Calculated properties

With r2SCAN meta-GGA, we obtain for Ag6GaAl5 (space group C2/m) a closest Ag–Al contact distance of 2.76 angstrom and a closest Ag–Ga contact distance of 2.81 angstrom. Calculations on Zr4Ni3Rh (space group Pmm2, No. 25) with r2SCAN meta-GGA yield a Ni–Ni nearest-neighbor distance of 2.62 angstrom, a closest Zr–Ni contact distance of 2.68 angstrom and a closest Zr–Rh contact distance of 2.69 angstrom. With r2SCAN+U, we obtain for Cu2MnPaO6 (space group P1) a closest Mn–O contact distance of 1.89 angstrom, a closest Cu–O contact distance of 1.91 angstrom and a closest Pa–O contact distance of 2.12 angstrom. Calculations on BaMgCu2Si2 (space group P-3m1, No. 164) with r2SCAN meta-GGA yield a closest Cu–Si contact distance of 2.44 angstrom, a closest Mg–Cu contact distance of 2.69 angstrom and a closest Ba–Si contact distance of 3.39 angstrom. Calculations on LaRu3Ga2 (space group P6/mmm) with r2SCAN meta-GGA yield a closest Ru–Ga contact distance of 2.57 angstrom and a closest La–Ga contact distance of 3.18 angstrom. Calculations on YRhPdGe2 (space group P4/nmm) with r2SCAN meta-GGA yield a closest Pd–Ge contact distance of 2.44 angstrom, a closest Rh–Ge contact distance of 2.45 angstrom and a closest Y–Pd contact distance of 3.15 angstrom. With r2SCAN+rVV10, we obtain for C15H9F3O2 (space group P21, No. 4) a closest C–H contact distance of 1.08 angstrom, a closest C–O contact distance of 1.22 angstrom, a closest C–F contact distance of 1.34 angstrom and a C–C nearest-neighbor distance of 1.38 angstrom. Calculations on Gd4Cu2O (space group I4/mmm, No. 139) with r2SCAN meta-GGA yield a closest Gd–O contact distance of 2.36 angstrom and a closest Gd–Cu contact distance of 2.68 angstrom. Calculations on TiNbCrMn (space group F-43m, No. 216) with r2SCAN meta-GGA yield a closest Nb–Cr contact distance of 2.65 angstrom, a closest Nb–Mn contact distance of 2.65 angstrom and a closest Ti–Cr contact distance of 2.65 angstrom. With r2SCAN meta-GGA, we obtain for Ca3WN4 (space group Pnma, No. 62) a closest W–N contact distance of 1.82 angstrom and a closest Ca–N contact distance of 2.22 angstrom. Calculations on La4CoNi2 (space group C2/m) with r2SCAN meta-GGA yield a closest Co–Ni contact distance of 2.48 angstrom, a closest La–Co contact distance of 2.77 angstrom and a closest La–Ni contact distance of 2.78 angstrom. With r2SCAN meta-GGA, we obtain for Ni2MnAl (space group Fm-3m, No. 225) a closest Ni–Al contact distance of 2.50 angstrom and a closest Ni–Mn contact distance of 2.50 angstrom. With r2SCAN+rVV10, we obtain for C30H34Co2N4O8 (space group P-1, No. 2) a closest N–H contact distance of 1.01 angstrom, a closest H–C contact distance of 1.08 angstrom, a closest C–O contact distance of 1.25 angstrom, a closest N–C contact distance of 1.33 angstrom, a C–C nearest-neighbor distance of 1.38 angstrom and a closest Co–O contact distance of 1.99 angstrom. Calculations on Cs2KGa9 (space group I-4m2, No. 119) with r2SCAN meta-GGA yield a Ga–Ga nearest-neighbor distance of 2.44 angstrom, a closest K–Ga contact distance of 3.59 angstrom and a Cs–Cs nearest-neighbor distance of 3.68 angstrom. With r2SCAN meta-GGA, we obtain for Mg3Cd(CO3)4 (space group R32, No. 155) a closest C–O contact distance of 1.28 angstrom, a closest Mg–O contact distance of 2.04 angstrom and a closest Cd–O contact distance of 2.37 angstrom. Calculations on Sr4Ag2In (space group R-3m, No. 166) with r2SCAN meta-GGA yield a closest Sr–Ag contact distance of 3.38 angstrom and a closest Sr–In contact distance of 3.39 angstrom.